First-principles data

* Ir₄NiRu₄ [#139]: r²SCAN states at the Fermi level per eV per atom of its element (Ni 3d) 0.59, states at the Fermi level per eV per atom of its element (Ru 4d) 0.93, states at the Fermi level per eV per atom of its element (Ir 5d) 0.69
* Co₆NbTa₆ [#166]: r²SCAN volume 14.2 Å³/atom
* RuTaV [#107]: r²SCAN mean Bader basin volume (Ta) 15.4 Å³, mean Bader basin volume (V) 10.8 Å³, mean Bader basin volume (Ru) 18.5 Å³
* Mg₂P₂Zn [#156], electrons as charge carriers: HSE06 + spin-orbit coupling Seebeck coefficient at 600 K (doping 1e+18 per cm³) -582 μV/K, Seebeck coefficient at 600 K (doping 1e+19 per cm³) -385 μV/K, Seebeck coefficient at 600 K (doping 1e+20 per cm³) -200 μV/K, Seebeck coefficient at 600 K (doping 1e+21 per cm³) -78 μV/K
* rhombohedral LiPb(011̄2)/rhombohedral RbLaS₂(101̄4) stack: r2SCAN+rVV10 shortest distance across 2.30 Å, interface dipole 1.11 eV
* I₈MgNa₃Tl₃ [#166]: r2SCAN+rVV10 volume 38.6 Å³/atom
* ScZr4N [C2/c]: r²SCAN bulk modulus 104 GPa
* Cl₆Cs₂KLa [#14]: r2SCAN+rVV10 electron density of states mass 33 m_e, effective density of conduction states at 300 K 4.8e+21 per cm³, distance to the next conduction band 0.00 eV, hole mass 23 m_e, hole density of states mass 18 m_e, effective density of valence states at 300 K 1.9e+21 per cm³
* Bi₂CeCs₂Se₆ [#12]: r2SCAN+rVV10 nearest neighbours (Ce–Se) 2.87 Å, nearest neighbours (Bi–Se) 2.94 Å, nearest neighbours (Cs–Se) 3.59 Å
* CuMnGaO4 [P4122]: r2SCAN + spin-orbit coupling magnetic anisotropy constant 0.0046 MJ/m³, magnetic anisotropy energy 0.0021 meV per magnetic atom, spin magnetisation 0.48 T
* AlBIn₂N₄ [#38]: TPSS volume 11.7 Å³/atom
* NbNiRb₂S₄ [#70]: r2SCAN+rVV10 nearest neighbours (Ni–S) 2.28 Å, nearest neighbours (Nb–S) 2.29 Å, nearest neighbours (Rb–S) 3.45 Å